At the MACE-MPA-0 (machine-learned potential) level, In₂SbSe in P4/mmm shows a volume of 27 Å³ per atom.

At the DFT (PBEsol) level, HfZrTi₂As₂ in Cmmm shows a volume of 17 Å³ per atom.